DFT results

We ran r2SCAN meta-GGA on CaAg₂P₂ (I4/mmm, no. 139) and found that its principal EFG component Vzz at the P site is 9.12 ×10²¹ V/m² and its EFG asymmetry parameter η at the P site is 0.00.

When Fm-3m BaF2(110) on I-42d AgAlS2(101) is calculated with r2SCAN+rVV10, the ideal work of separation is 0.873 J/m², the d_min (film–substrate) is 1.71 Å and the interface dipole (ID) is -2.06 eV.

When WCo (R3̄m, no. 166) is calculated with r2SCAN meta-GGA, the 5d orbital population per W atom (occupied states) is 5.0, the EF-referenced center of mass of the occupied W 5d partial DOS is -3.11 eV, the 3d orbital population per Co atom (occupied states) is 7.8 and the EF-referenced center of mass of the occupied Co 3d partial DOS is -2.52 eV.

When HfTa2CrC3 (R3m) is calculated with DFT (PBEsol), the enthalpy of formation is -0.49 eV/atom.

We ran r2SCAN meta-GGA on Cs2KRh(CN)6 (P21/c) and found that its C46 is -0.6 GPa.

We ran r2SCAN with spin–orbit coupling on IrTaO₄ (I4₁md, no. 109) (remark: The undoped crystal's own electrons and holes change the coefficient by 10 μV/K or more up to 10¹⁸ per cm³ at 900 K, and the second set's often at heavier doping and lower temperature too. Those values hang on the gap, and on giving electrons and holes the same relaxation time. r2SCAN usually makes a gap too narrow. HSE06 gives these bands a gap of 2.34 eV) and found that its undoped thermopower S at 900 K with relaxation time inversely proportional to the DOS is -56 uV/K.

We ran r2SCAN+rVV10 with HSE06 band edges on O vacancy in S2I2O11 (P21/c) (site 4e at 0.08 0.67 0.68, in equilibrium with the phases into which the crystal would decompose) (remark: further charges may be stable) and found that its formation energy at the VBM for charge state +2 is -2.54 eV, its formation energy at the VBM for charge state +1 is -0.93 eV and its formation energy at the VBM for charge state 0 is 0.53 eV.

When MgIn₃ (P4/mmm, no. 123) is calculated with r2SCAN meta-GGA, the optical absorption per unit volume of a small spherical particle in water between 400 and 700 nm is 3.9 μm²/μm³ and the optical absorption per unit volume of a small spherical particle in water between 700 and 1350 nm is 0.95 μm²/μm³.

When NiCuGa₆ (Cmmm, no. 65) is calculated with r2SCAN meta-GGA, the ρ × λ (worst axis) is 16.2 ×10⁻¹⁶ Ω m².

We ran r2SCAN meta-GGA on MgZr6N (P-1) and found that its bulk modulus K is 84 GPa.

When the (010) surface of Sr2VO4Cl (Pbcm) (ending in Sr over 2 O, from the bulk band edges) is calculated with r2SCAN meta-GGA, the VBM depth below vacuum is 6.38 eV.

When InAsSe₃ (C2/m, no. 12) is calculated with r2SCAN+rVV10 with HSE06 band edges, the n-type doping limit below the CBM is 0.03 eV.

We ran B3LYP on NaTe (Pbam, no. 55) and found that its calculated min. direct gap is 1.268 eV.

We ran r2SCAN with spin–orbit coupling on BaP₃ (C2/m, no. 12) (remark: The undoped crystal's own electrons and holes change the coefficient by 10 μV/K or more up to 10¹⁸ per cm³ at 600 K and up to 10¹⁹ at 900 K, and the second set's often at heavier doping and lower temperature too. Those values, of which some even have their sign reversed, hang on the gap, and on giving electrons and holes the same relaxation time. r2SCAN usually makes a gap too narrow. HSE06 gives these bands a gap of 1.16 eV) and found that its undoped thermopower S at 600 K with relaxation time inversely proportional to the DOS is -656 uV/K and its undoped thermopower S at 900 K with relaxation time inversely proportional to the DOS is -466 uV/K.

We ran r2SCAN meta-GGA on MoNi2Pt6 (C2/m) and found that its interband ε2 averaged over 800–2500 nm is 94.

When a Mo₀.₅W₀.₅S₂/zirconium disulfide van der Waals heterostructure is calculated with HSE06 with r2SCAN's spin-orbit shift, the calculated energy gap of ZrS₂ is 1.981 eV and the calculated energy gap of Mo₀.₅W₀.₅S₂ is 2.051 eV.

We ran HSE06 hybrid DFT on the Na_Ca defect in CaSc₂O₄ (Cmcm, no. 63) (1/6 substitution) and found that its calculated width of the largest electronic gap close to EF is 4.421 eV and its calculated energy gap between occupied and unoccupied states is 0.000 eV.

We ran HSE06 hybrid DFT on CrRuO4 (I41md) and found that its calculated minimum direct band gap is 0.96 eV.

We ran r2SCAN with HSE06 band edges on gallium phosphide (110) contacted by copper monotelluride (remark: this method failed its lab check) and found that its Schottky barrier Φn is 1.67 eV and its Schottky barrier Φp is 0.56 eV.

When ZrSnTe₃ (Pnma, no. 62) is calculated with r2SCAN with spin–orbit coupling, the SOC-induced valence-band spin splitting is 0.00 meV, the spin-splitting parameter α of the valence band is 0.00 eV Å, the conduction band spin-splitting energy is 0.00 meV and the linear spin-splitting coefficient of the conduction band is 0.00 eV Å.

When Pb₂CeS₄ (Pbam, no. 55) is calculated with r2SCAN+rVV10, the principal EFG component Vzz at the Pb site is 9.25 ×10²¹ V/m² and the EFG asymmetry parameter η at the Pb site is 0.65.

We ran r2SCAN meta-GGA on CaIrAsO₆ (P3̄1c, no. 163) and found that its average iridium spin moment with its induced spin polarisation included is 2 μB.

We ran r2SCAN meta-GGA on Zr₃MnO (Pm3̄m, no. 221) (under uniaxial strain of -3% in the [110] direction) and found that its calculated electronic band gap is 0.00 eV.

We ran r2SCAN meta-GGA on MgCdS2 (I-42d) and found that its rigidity modulus is 19.0 GPa, its modulus of elasticity is 51.6 GPa, its Poisson ratio (ν) is 0.36, its mass density is 3.48 g/cm^3, its bulk modulus B is 60.0 GPa and its AU is 1.3.

We ran r2SCAN meta-GGA on KLi₄NbO₅ (P1̄, no. 2) and found that its minimum niobium–oxygen bond distance d_min is 1.86 Å, its minimum lithium–oxygen bond distance d_min is 1.88 Å and its minimum potassium–lithium bond distance d_min is 2.76 Å.

When Cs4AcPa3O12 (Im-3m) is calculated with r2SCAN meta-GGA, the average Bader volume of Cs is 29.7 Å3, the average Bader volume of Ac is 21.2 Å3, the average Bader volume of Pa is 15.7 Å3 and the average Bader volume of O is 15.2 Å3.

When Na2LiSc3Se6 (C2/m) is calculated with r2SCAN shifted to the HSE06 gap, the index of refraction at 589 nm for light polarized perpendicular to the ab-plane is 2.54, the nb(589 nm) is 2.85 and the index of refraction for a-polarized light (589 nm) is 2.85.

We ran r2SCAN+rVV10 with HSE06 band edges on a calcium metaniobate (100)/monoclinic HZO(102) [ferroelectric hafnia (210)] heterostructure and found that its valence band lineup (CaNb₂O₆ measured from HfZrO₄) is -0.298 eV and its conduction band lineup (CaNb₂O₆ measured from HfZrO₄) is -0.733 eV.

We ran r2SCAN meta-GGA on ZrCoIn₅ (P4/mmm, no. 123) and found that its 4d orbital population per Zr atom (occupied states) is 3.3, its EF-referenced center of mass of the occupied Zr 4d partial DOS is -2.36 eV, its 3d orbital population per Co atom (occupied states) is 8.1, its EF-referenced center of mass of the occupied Co 3d partial DOS is -1.52 eV, its 5s orbital population per In atom (occupied states) is 1.0 and its EF-referenced center of mass of the occupied In 5s partial DOS is -6.29 eV.

When SbGaO3 (R3m) is calculated with vdW-DF3-opt1, the reciprocal of the direction-averaged inverse hole effective mass is 1.464 m0.

When melt-quenched amorphous Si₀.₇₁B₀.₂₁Ca₀.₀₈O₁.₈₁ is calculated with r2SCAN+rVV10 (remark: a learned potential made the glass), the ρ is 2.237 g/cm^3, the modulus of elasticity is 52.3 GPa, the mean coordination of the cations is 3.96, the average bond length is 1.674 Å and the E_form is -2.91 eV/atom.

When Mg2HfZrN4 (P2/m) (at 300 K) is calculated with r2SCAN meta-GGA, the third- to second-order force ratio F3/F2 in percent at classical thermal displacements is 11, the percent 4-phonon contribution to τ⁻¹ of heat-carrying phonons is 6 and the coherence contribution to lattice thermal conductivity in percent is 3.